Calculated properties

KPbInBr6 (P-31c); r2SCAN+rVV10; energy above the ground-state hull 32 meV/atom; atomization energy per atom 2.95 eV atom⁻¹; crystallographic density Dx 4.38 g/cm3; formation energy E_f calculated with spin–orbit coupling (SOC) -1.187 eV atom⁻¹
Sr2Zn2AsP2 (No. 12); DFT (r2SCAN); energy above the ground-state hull 13 meV/atom; atomization energy per atom 3.27 eV atom⁻¹; crystallographic density Dx 4.64 g/cm3
C14H12N2O2 (Pc); r2SCAN+rVV10; energy above the ground-state hull 219 meV/atom; atomization energy per atom 5.16 eV atom⁻¹; crystallographic density Dx 1.42 g/cm3
GaAlTe2 (P-6m2); r2SCAN+rVV10; energy above the ground-state hull 14 meV/atom; atomization energy per atom 3.37 eV atom⁻¹; crystallographic density Dx 4.74 g/cm3; formation energy E_f calculated with spin–orbit coupling (SOC) -0.417 eV atom⁻¹